Computed values

formula & space group & case & functional & remark & result \\
\hline
monoclinic KBPO$_4$F & Cc, No. 9 & calculated at 600 K & r2SCAN & - & lattice thermal conductivity (k$_L$) 1.8 W m⁻¹ K⁻¹; lattice contribution to thermal conductivity in the isotopically pure limit 1.9 W m⁻¹ K⁻¹; lattice thermal conductivity at a crystallite size of 100 nm 1.8 W m⁻¹ K⁻¹; lattice thermal diffusivity 0.68 mm²/s; constant-volume heat capacity 2.71 MJ/(m³ K); heat-capacity-weighted anharmonic phonon linewidth as a percentage of frequency 5.7 \\
orthorhombic WLa$_2$O$_6$ & P2$_1$2$_1$2$_1$, No. 19 & calculated at 600 K & r2SCAN & - & lattice thermal conductivity (k$_L$) 1.5 W m⁻¹ K⁻¹; lattice contribution to thermal conductivity in the isotopically pure limit 1.5 W m⁻¹ K⁻¹; lattice thermal conductivity at a crystallite size of 100 nm 1.3 W m⁻¹ K⁻¹; lattice thermal diffusivity 0.57 mm²/s; constant-volume heat capacity 2.61 MJ/(m³ K); heat-capacity-weighted anharmonic phonon linewidth as a percentage of frequency 6.1 \\
rhombohedral Sr$_7$SnB$_6$O$_{18}$ & R$\bar{3}$, No. 148 & calculated at 300 K & r2SCAN & - & lattice thermal conductivity (k$_L$) 1.2 W m⁻¹ K⁻¹; lattice contribution to thermal conductivity in the isotopically pure limit 1.2 W m⁻¹ K⁻¹; lattice thermal conductivity at a crystallite size of 100 nm 1.1 W m⁻¹ K⁻¹; lattice thermal diffusivity 0.55 mm²/s; constant-volume heat capacity 2.19 MJ/(m³ K); heat-capacity-weighted anharmonic phonon linewidth as a percentage of frequency 4.4 \\
ScCsGeS3 & P21/m & at 300 K & r²SCAN+rVV10 & - & lattice thermal conductivity κ$_L$ in the a direction 1.1 W m⁻¹ K⁻¹; b-axis lattice thermal conductivity 3.0 W m⁻¹ K⁻¹; lattice thermal conductivity κ$_l$ in the c direction 1.1 W m⁻¹ K⁻¹ \\
CoMn4O8 & C2/m & at 300 K & r²SCAN+U & - & lattice thermal conductivity (k$_L$) 10 W m⁻¹ K⁻¹; lattice contribution to thermal conductivity in the isotopically pure limit 11 W m⁻¹ K⁻¹; lattice thermal conductivity at a crystallite size of 100 nm 7.4 W m⁻¹ K⁻¹; lattice thermal diffusivity 3.9 mm²/s; constant-volume heat capacity 2.67 MJ/(m³ K); heat-capacity-weighted anharmonic phonon linewidth as a percentage of frequency 1.4 \\
Ba2ZnGe2O7 & P-421m & at 600 K & r2SCAN & - & lattice thermal conductivity (k$_L$) 1.3 W m⁻¹ K⁻¹; lattice contribution to thermal conductivity in the isotopically pure limit 1.3 W m⁻¹ K⁻¹; lattice thermal conductivity at a crystallite size of 100 nm 1.1 W m⁻¹ K⁻¹; lattice thermal diffusivity 0.55 mm²/s; constant-volume heat capacity 2.37 MJ/(m³ K); heat-capacity-weighted anharmonic phonon linewidth as a percentage of frequency 6.8 \\
monoclinic CoMg$_5$O$_6$ & C2/m, No. 12 & calculated at 600 K & r²SCAN+U & - & lattice thermal conductivity κ$_L$ in the a direction 12 W m⁻¹ K⁻¹; b-axis lattice thermal conductivity 11 W m⁻¹ K⁻¹; lattice thermal conductivity κ$_l$ in the c direction 12 W m⁻¹ K⁻¹ \\
trigonal RuPtCoO$_6$ & P$\bar{3}$1c, No. 163 & calculated at 600 K & r²SCAN+U & metallic, and in good metals electrons carry most of the heat; the lattice part leaves out scattering by electrons, so may be too high & lattice thermal conductivity κ$_L$ in the a direction 4.7 W m⁻¹ K⁻¹; b-axis lattice thermal conductivity 4.7 W m⁻¹ K⁻¹; lattice thermal conductivity κ$_l$ in the c direction 3.2 W m⁻¹ K⁻¹ \\
monoclinic Ca$_4$BaSe$_5$ & C2/m, No. 12 & calculated at 600 K & r²SCAN+rVV10 & - & lattice thermal conductivity (k$_L$) 2.1 W m⁻¹ K⁻¹; lattice contribution to thermal conductivity in the isotopically pure limit 2.2 W m⁻¹ K⁻¹; lattice thermal conductivity at a crystallite size of 100 nm 1.6 W m⁻¹ K⁻¹; lattice thermal diffusivity 1.4 mm²/s; constant-volume heat capacity 1.47 MJ/(m³ K); heat-capacity-weighted anharmonic phonon linewidth as a percentage of frequency 3.1 \\
YbB2O4 & Pbcn & at 300 K & r2SCAN & - & lattice thermal conductivity κ$_L$ in the a direction 1.9 W m⁻¹ K⁻¹; b-axis lattice thermal conductivity 8.1 W m⁻¹ K⁻¹; lattice thermal conductivity κ$_l$ in the c direction 1.5 W m⁻¹ K⁻¹ \\
tetragonal AlGaZnSe$_4$ & I$\bar{4}$, No. 82 & calculated at 600 K & r2SCAN & - & lattice thermal conductivity κ$_L$ in the a direction 4.5 W m⁻¹ K⁻¹; b-axis lattice thermal conductivity 4.5 W m⁻¹ K⁻¹; lattice thermal conductivity κ$_l$ in the c direction 3.9 W m⁻¹ K⁻¹ \\
KHo$_{2}$CuSe$_{4}$ & No. 63 & at a temperature of 300 K & r²SCAN+rVV10 & - & lattice thermal conductivity (k$_L$) 2.3 W m⁻¹ K⁻¹; lattice contribution to thermal conductivity in the isotopically pure limit 2.3 W m⁻¹ K⁻¹; lattice thermal conductivity at a crystallite size of 100 nm 1.6 W m⁻¹ K⁻¹; lattice thermal diffusivity 1.4 mm²/s; constant-volume heat capacity 1.61 MJ/(m³ K); heat-capacity-weighted anharmonic phonon linewidth as a percentage of frequency 2.1 \\